Simulation summary

SmAg2Zn3 [P6/mmm], (11-22) surface by r²SCAN -> E_surf 1.28 J m⁻²
CuMoO4-III, (101)-oriented surface, O termination above O by r²SCAN -> E_surf 0.56 J m⁻²
GdY17Ga6O36 [Cm], (010)-oriented surface by r²SCAN -> E_surf 2.13 J m⁻²
In4PbBi3 [I4/mcm], (100)-oriented surface by r2SCAN+rVV10 -> E_surf 0.48 J m⁻²
Rh3Ga7 [Im-3m], (111) surface by r²SCAN -> E_surf 0.95 J m⁻²
MnO2 [I4/m], (110)-oriented surface by r2SCAN+U -> E_surf 0.96 J m⁻²
Cs2InCrI6 [Fm-3m], (110)-oriented surface, 12.5 Å film by GGA-PBEsol (remark: not the ground state) -> E_surf 0.15 J m⁻²
Nb4CoSi [P4/mcc], (332) surface, no spin by r²SCAN -> E_surf 2.63 J m⁻²
IrSn2 [Fm-3m], (311)-oriented surface, 7.7 Å film by r2SCAN+SOC -> E_surf 1.23 J m⁻²
ZnGeTeO6 [P312], (0001)-oriented surface by r²SCAN (remark: may be polar) -> E_surf 1.84 J m⁻²
LiPd4Zn8 [I4/mmm], (100)-oriented surface by r²SCAN (remark: perhaps lowered by a distortion) -> E_surf 1.15 J m⁻²
Ti6CoCu5 [Cmm2], (010)-oriented surface, 12.9 Å film by EAM (force field) -> E_surf 1.51 J m⁻²
La2Cr2CSi2 [I4/mmm], (100)-oriented surface, 7.9 Å film by r²SCAN -> E_surf 1.06 J m⁻²
Ir8Cu [I4/mmm], (100)-oriented surface, 4.0 Å film by HSE06 (remark: doubtful: it includes the strain energy of another functional's geometry) -> E_surf 3.00 J m⁻²
V5Se4 [I4/m], (101)-oriented surface, 9.2 Å film by GGA-PBEsol -> E_surf 1.55 J m⁻²
CdHg2Se2Te [Cmc21], (110)-oriented surface, 6.6 Å film by GGA-PBEsol -> E_surf 0.21 J m⁻²